Simulation summary

Within r2SCAN+rVV10, for its lowest face, Ga2SiS in I-42d, tetragonal is found to have a surface energy of 0.89 J/m2 and a surface ionisation energy (IE) for this crystal face of 5.34 eV.
CaMg3Ga4 in P4/mmm, tetragonal was studied in r2SCAN, where its σ_abs/V for a small spherical nanoparticle in water at λ = 400–700 nm equals 15 μm²/μm³ and its σ_abs/V for a small spherical nanoparticle in water at λ = 700–1350 nm equals 1.2 μm²/μm³.
PbTe in Pm-3m was studied in r2SCAN+rVV10, where its imaginary part of the dielectric constant due to interband transitions at 0.5 eV equals 11, its imaginary part of the dielectric constant due to interband transitions at 0.75 eV equals 10, its imaginary part of the dielectric constant due to interband transitions at 1 eV equals 5.6, its imaginary part of the dielectric constant due to interband transitions at 1.25 eV equals 5.1, its imaginary part of the dielectric constant due to interband transitions at 1.5 eV equals 6.9 and its imaginary part of the dielectric constant due to interband transitions at 2 eV equals 40.
A (102) slab of Cu2BeGeSe4 in I-42m, tetragonal was studied in r2SCAN, where its surface formation energy equals 0.47 J/m2.